BNSc3 (P3m1)
functional: r²SCAN, harmonic, at constant volume
harmonic heat capacity at 298 K by r2SCAN: 102.0 J/(mol K)

CaMg3S4 (Pm-3m)
functional: PET-OMAD-S (machine-learned potential)
mean linear thermal expansion coefficient at 300 K: 16.47 10⁻⁶/K
mean Grüneisen parameter at 300 K: 1.811
heat capacity at constant pressure at 300 K: 187.36 J/(mol K)
entropy at 298.15 K: 219.52 J/(mol K)

manganosite (manganous oxide) (MnO)
functional: harmonic phonons (r²SCAN+U, with PBE+U's Born charges)
ratio of the lowest phonon gap's upper edge to its lower (1 if there is no gap) by r2SCAN+U: 1
zero-point energy by r2SCAN+U: 49.6 meV per atom
vibrational entropy at 298 K by r2SCAN+U: 46.0 J/(mol K)
harmonic heat capacity at 298 K by r2SCAN+U: 42.8 J/(mol K)
lab value: standard entropy = 60.2 J/(mol K) (298 K), heat capacity = 45.4 J/(mol K) (298 K)

Co2V2O7 (P21/c)
functional: harmonic phonons (r²SCAN+U, with PBEsol+U's Born charges)
vibrational entropy at 298 K by r2SCAN+U: 202 J/(mol K)
lowest phonon among the waves that double the cell (negative if imaginary) by r2SCAN+U: 56 cm⁻¹
ratio of the lowest phonon gap's upper edge to its lower (1 if there is no gap) by r2SCAN+U: 1.23
highest phonon at Γ without the LO shift by r2SCAN+U: 956 cm⁻¹
most imaginary phonon (negative, or 0 if there is none) by r2SCAN+U: 0 cm⁻¹
lowest optical phonon at Γ (negative if imaginary) by r2SCAN+U: 102 cm⁻¹

C3SnTi4 (R-3m)
functional: PET-OMAD, harmonic, on a structure that the potential relaxed and DFT didn't
ratio of the lowest phonon gap's upper edge to its lower (1 if there is no gap) by a learned potential: 1.27
zero-point energy by a learned potential: 69.6 meV per atom
vibrational entropy at 298 K by a learned potential: 142.4 J/(mol K)

AgV2S4 (I41/amd), double counting: fixed, kelvin: 600
functional: PBEsol+DMFT at 600 K with a fixed double counting
magnetic ions' share of the states at the poorer edge of the gap by DMFT, taken as 0 if there is no gap or a wide band sets it: 0.0 %
electronic heat capacity coefficient by DMFT: 63.0 mJ/(mol K²)

L12 Al3Lu
functional: PBEsol, quasi-harmonic to first order, at constant pressure
heat capacity at constant pressure at 300 K by PBEsol: 94.0 J/(mol K)

D0c AlPt3
functional: PBEsol
mean linear thermal expansion coefficient at 300 K: 8.826 10⁻⁶/K
mean Grüneisen parameter at 300 K: 2.425
heat capacity at constant pressure at 300 K: 97.64 J/(mol K)
entropy at 298.15 K: 145.24 J/(mol K)

AlB2-type zirconium boride (ZrB2)
functional: PET-OMAD-S (machine-learned potential)
mean linear thermal expansion coefficient at 300 K: 6.002 10⁻⁶/K
mean Grüneisen parameter at 300 K: 1.448
heat capacity at constant pressure at 300 K: 50.22 J/(mol K)
entropy at 298.15 K: 38.19 J/(mol K)
lab value: linear thermal expansion coefficient = 6.8 10⁻⁶/K (coating material), heat capacity = 11.53 cal/(mol K) (single crystal, 298.15 K), standard entropy = 35.9 J/(mol K) (298 K)

ErO6ScW (P312)
functional: PET-OMat, quasi-harmonic to first order, at constant pressure (on a structure that the potential relaxed and DFT didn't)
heat capacity at constant pressure at 300 K by a learned potential: 173.7 J/(mol K)

Dy2Ga3Pt4 (Cmce)
functional: r²SCAN, harmonic
ratio of the lowest phonon gap's upper edge to its lower (1 if there is no gap) by r2SCAN: 1.15
zero-point energy by r2SCAN: 22.4 meV per atom
vibrational entropy at 298 K by r2SCAN: 376.2 J/(mol K)

AuScSi (F-43m), element: Au
functional: PBEsol, harmonic
ratio of the lowest phonon gap's upper edge to its lower (1 if there is no gap) by PBEsol: 1.71
zero-point energy by PBEsol: 37.2 meV per atom
vibrational entropy at 298 K by PBEsol: 91.2 J/(mol K)
mean frequency of Au's vibrations by PBEsol: 101 cm⁻¹
mean force constant of Au by PBEsol: 153 N/m
root-mean-square displacement of Au along one axis at 0 K by PBEsol: 0.0321 Å

rocksalt hafnium(IV) carbide (HfC) (Fm-3m), at 8 GPa
functional: PET-OMAD-S (machine-learned potential)
mean linear thermal expansion coefficient at 300 K: 5.190 10⁻⁶/K
mean Grüneisen parameter at 300 K: 1.574
heat capacity at constant pressure at 300 K: 37.86 J/(mol K)
entropy at 298.15 K: 40.00 J/(mol K)
lab value: HfC (Fm-3m) at ambient pressure: linear thermal expansion coefficient = 6.59 10⁻⁶/K (298 to 885 K), heat capacity = 34.2 J/(mol K) (293 K), standard entropy = 9.85 cal/(mol K) (298 K)

As3Cs3GeLi2 (P-62m)
functional: a learned potential, harmonic, at constant volume, on a structure that the potential relaxed and DFT didn't
harmonic heat capacity at 298 K by a learned potential: 210.6 J/(mol K)

Ga3NP2 (P3m1)
functional: PBEsol
lowest optical phonon at the zone centre (negative if imaginary): 70.04 cm⁻¹
mean linear thermal expansion coefficient at 300 K: 6.728 10⁻⁶/K
thermal expansion coefficient across the c axis at 300 K: 8.985 10⁻⁶/K
thermal expansion coefficient along the c axis at 300 K: 2.216 10⁻⁶/K
mean Grüneisen parameter at 300 K: 0.968
heat capacity at constant pressure at 300 K: 127.62 J/(mol K)

CoCuMn2O6 (P1)
functional: PBEsol, harmonic
ratio of the lowest phonon gap's upper edge to its lower (1 if there is no gap) by PBEsol: 1
zero-point energy by PBEsol: 67.4 meV per atom
vibrational entropy at 298 K by PBEsol: 175 J/(mol K)
harmonic heat capacity at 298 K by PBEsol: 191 J/(mol K)